DFT results

With r²SCAN, we obtain for Mg₅Au₂In₂ (space group Cmce, No. 64) a states at the Fermi level of 0.36 per eV per atom.
With r²SCAN+rVV10, we obtain for non-crystalline germanium silicon lanthanum oxide (Si/(Ge+Si+La) = 0.25, La/(Ge+Si+La) = 0.23) (remark: a learned potential made the glass) a density of 4.190 g/cm³, a Young's modulus of 64.472 GPa, a mean coordination of the cations of 4.812, a mean bond length of 1.991 Å and a formation energy of -2.498 eV/atom.
With r²SCAN, we obtain for the V_W× defect in scheelite SrWO₄ (μ_W at the W-rich limit) a change of net moment of 0.0 μB.
With r²SCAN + SOC, we obtain for electrons as charge carriers in Mg₂GaSbN₄ (space group Pmn2₁, No. 31) a Seebeck coefficient at 900 K (doping 1e+18 per cm³) of -434 μV/K, a Seebeck coefficient at 900 K (doping 1e+19 per cm³) of -243 μV/K and a Seebeck coefficient at 900 K (doping 1e+20 per cm³) of -91 μV/K.
With HSE, we obtain for ordered Mg₀.₅Cd₀.₅Se (space group Pna2₁, No. 33) a computed band gap of 2.58 eV.
Calculations on La₂MgRh₂ (space group Immm, No. 71) with r²SCAN yield a plasma frequency of 3.67 eV, a rms Fermi velocity of 4.00 ×10⁵ m/s, a resistivity times mean free path of 16.0 ×10⁻¹⁶ Ω m², a lowest plasma frequency of 3.55 eV, a highest plasma frequency of 3.82 eV and a resistivity times mean free path along best axis of 13.9 ×10⁻¹⁶ Ω m².
Calculations on BiNiUO6 (space group P-3) with r²SCAN+U yield an energy above hull of 63 meV/atom and a density of 8.37 g/cm³.
With r²SCAN, we obtain for CaCuScSe₃ (space group P2₁/m, No. 11) an elastic constant (C11) of 76.0 GPa, an elastic constant (C12) of 29.8 GPa, an elastic constant (C13) of 51.9 GPa, an elastic constant (C22) of 131 GPa, an elastic constant (C23) of 35.7 GPa and an elastic constant (C33) of 81.2 GPa.
Calculations on UTaN₂ (space group Pnma, No. 62) with r²SCAN yield a resistivity times mean free path along worst axis of 46.5 ×10⁻¹⁶ Ω m².
Calculations on K2ThIBr5 (space group Cm) with r²SCAN+D3(BJ) yield an energy of formation of -2.11 eV/atom.
With r²SCAN, we obtain for Mg4Ag3Sn (space group R-3m) a permittivity at 633 nm (ε1) of -25 and a permittivity at 633 nm (ε2) of 27.
With r²SCAN shifted to the HSE06 gap, we obtain for NaSbCl₂F₄ (space group P4₂/m, No. 84) a refractive index at long wavelengths of 1.52, an electronic permittivity of 2.32, a refractive index at 589 nm of 1.54, a birefringence at long wavelengths of 0.070, a birefringence at 589 nm of 0.076 and a Abbe number of 49.
Calculations on VHfWC₃ (space group P3̄m1, No. 164) with GGA-PBEsol yield a lowest optical phonon at the zone centre (negative if imaginary) of 75.69 cm⁻¹.
With r²SCAN, we obtain for Sb₂O₃F₄ (space group C2/c, No. 15) a bulk modulus of 36 GPa.
With rVV10, we obtain for PbB2S2OF2 (space group Cm) (remark: doubtful) a mean electron mass of 1.02 m_e.
With r²SCAN, we obtain for Ca₄Ni₂Zn₃ (space group C2/m, No. 12) an energy of formation of -0.21 eV/atom.